Heusler Co₂MnGe was studied in r²SCANh, where its total magnetic moment equals 5.1 μB per formula unit.